When ordered Ge₀.₃Si₀.₇ (space group I4̄m2, tetragonal) is calculated with GFN1-xTB (tight binding), the lowest q = 0 optical phonon frequency ν_opt (minus sign if imaginary) is 66.10 cm^-1.

When KCoRhF₆ (space group P312, trigonal) is calculated with r2SCAN+U, the valence band effective density of states Nv at room temperature is 3.7e+21 cm⁻³, the E(VB) − E(VB−1) in the spin channel of the valence-band maximum is 0.00 eV and the ΔE to VB top of opposite spin is 0.03 eV.

When ZrN(100)/single-layer HfS₂ is calculated with r2SCAN+rVV10 with HSE06 band edges (remark: this method failed a lab check: a barrier's change between two contacts, against spectra), the Ec − EF at the interface is 0.216 eV and the EF − Ev at the interface is 1.837 eV.

When F replacing Se (F_Se) in CsErZnSe₃ (space group Cmcm, orthorhombic) (site 8f at 0 0.38 0.56) is calculated with r2SCAN+rVV10 with HSE06 band edges, the zero-phonon line energy E_ZPL for capture of a hole by the defect with charge -1 is 1.96 eV, the reorganisation energy λ for hole capture by a centre of charge -1 is 0.88 eV, the average phonon energy for hole capture in charge state -1 is 21 meV, the lower bound on the Huang–Rhys factor S for hole capture in charge state -1 is 42.4, the classical barrier for nonradiative hole capture in charge state -1 is 0.33 eV and the peak photon energy emitted if hole capture by the -1 charge state is radiative is 1.08 eV.

When TaZnAl₂ (space group P4/mmm, tetragonal) is calculated with HSE (remark: without LO-TO splitting), the highest Γ-point phonon frequency is 336 cm^-1.

We ran GGA-PBEsol on Cd₂HfSnO₆ (space group R3, rhombohedral) (-1.5% biaxial strain in the (0001) plane) and found that its lowest q = 0 optical phonon frequency ν_opt (minus sign if imaginary) is 84.13 cm^-1, its orientationally averaged electronic relative permittivity εr,∞ is 4.923, its n∞ (orientational average) is 2.219 and its linear birefringence (e-ray index minus o-ray index) is -0.037.

When Ba₃MgH₈ (space group P6₃mc, hexagonal) is calculated with r²SCAN, the me* is 0.66 m_0.

We ran r²SCAN on Zr6FeGe2 (space group P-62m) and found that its average spin moment per Fe atom including induced moments is 2.87 μ_B.

When Sc₇Zr (space group Pmm2, orthorhombic) is calculated with r²SCAN, the elastic modulus c11 is 114 GPa, the elastic modulus c12 is 29.5 GPa, the elastic modulus c13 is 42.6 GPa, the elastic modulus c22 is 116 GPa, the elastic modulus c23 is 30.9 GPa and the elastic modulus c33 is 112 GPa.

When a vacancy on the O sublattice (V_O) in ferroelectric lithium metatantalate (space group R3c, rhombohedral) is calculated with r2SCAN with HSE06 band edges (remark: further charges may be stable), the number of singly occupied orbitals in the +2 charge state is 0.00, the number of singly occupied orbitals in the +1 charge state is 1 and the number of singly occupied orbitals in the 0 charge state is 0.00.

When Rb₂NaLuI₆ (space group Fm3̄m, cubic) is calculated with r2SCAN + spin-orbit coupling, the valence-band spin splitting is 0.00 meV, the linear-in-k valence-band spin-splitting parameter is 0.00 eV Å, the spin-splitting energy ΔE (CB) is 0.00 meV and the coefficient α of the linear-in-k spin splitting in the conduction band is 0.00 eV Å.

We ran r2SCAN+rVV10 with HSE06 band edges on a P2₁/m ZrS₃(001)/Fm3̄m GeTe(110) heterostructure and found that its valence band lineup (ZrS₃ measured from GeTe) is -1.95 eV and its conduction band lineup (ZrS₃ measured from GeTe) is -0.265 eV.